Simulation summary

CaGaO(BO₃) in Ccc2, point defect La_{Ca}; HSE06; (-/+) charge transition level above the VBM: 5.20 eV; (-/+) charge transition level below the CBM: 0.65 eV
collinsite (Ca₂Mg(PO₄)₂·2H₂O), point defect V_{Mg}; r2SCAN with HSE06 band edges (remark: further charges may be stable); (+/2+) charge transition level above the VBM: 0.42 eV; (+/2+) charge transition level below the CBM: 7.05 eV; (2-/-) charge transition level above the VBM: 2.36 eV; (2-/-) charge transition level below the CBM: 5.11 eV
beta-ZnC₂O₄, point defect V_{C}; HSE06; (0/+) charge transition level above the VBM: 1.25 eV; (0/+) charge transition level below the CBM: 3.93 eV; (-/0) charge transition level above the VBM: 3.05 eV; (-/0) charge transition level below the CBM: 2.13 eV; (2-/-) charge transition level above the VBM: 3.12 eV; (2-/-) charge transition level below the CBM: 2.06 eV
MgBe₂Te₃ in Cc, point defect Hᵢ; DD-RSH-CAM; (-/+) charge transition level above the VBM: 1.14 eV; (-/+) charge transition level below the CBM: 1.95 eV
alpha-Al2O3 in R-3c, F on O's site next to La on Al's site; PBE0 (remark: the host may rearrange around F_O–La_Al(+3)); (2+/3+) charge transition level above the VBM: 0.41 eV
ordered Ge₀.₅Si₀.₅S₂ in I-4, point defect V_{S}; HSE06; (0/2+) charge transition level above the VBM: 1.09 eV; (0/2+) charge transition level below the CBM: 2.49 eV; (-/0) charge transition level above the VBM: 2.88 eV; (-/0) charge transition level below the CBM: 0.70 eV; (2-/-) charge transition level above the VBM: 3.16 eV; (2-/-) charge transition level below the CBM: 0.42 eV
amorphous Si2N2O, interstitial Ca, mean over sites; HSE06 (remark: this method failed its lab check in oxides; a learned potential made the glass; the carrier often lies away from the defect); (+/2+) charge transition level above the VBM: 2.65 eV; (+/2+) charge transition level below the CBM: 2.04 eV; (0/+) charge transition level above the VBM: 2.81 eV; (0/+) charge transition level below the CBM: 1.88 eV; (0/2+) charge transition level above the VBM: 2.73 eV; (0/2+) charge transition level below the CBM: 1.96 eV
baddeleyite (ZrO₂), Hf_{Zr}–Nb_{Zr}; HSE06; (0/+) charge transition level above the VBM: 3.80 eV; (0/+) charge transition level below the CBM: 1.41 eV; (-/0) charge transition level above the VBM: 4.43 eV; (-/0) charge transition level below the CBM: 0.78 eV